r2SCAN+rVV10 run on TlPbSnBr6 (space group P-31c) finished: net magnetic moment μ = 0.0 μB/atom
HSE06 with spin–orbit coupling run on half-Heusler BiHfIr (space group F-43m), electron carriers finished: S at carrier concentration 1e+18 cm⁻³ and T = 300 K = -73 μV K⁻¹, S at carrier concentration 1e+19 cm⁻³ and T = 300 K = -58 μV K⁻¹
r²SCAN run on alpha-BiO4Ta finished: a-axis CTE at 300 K = 4.7 ppm/°C, axial thermal expansivity (1/b)(db/dT) at 300 K = 2.8 ppm/°C, lattice thermal expansion coefficient (1/c)(dc/dT) at 300 K = 2.5 ppm/°C
CAM-B3LYP run on HfS4Sn (space group P-3m1), biaxially strained by +0.5% in the (0001) plane finished: calculated band gap Eg = 4.7 eV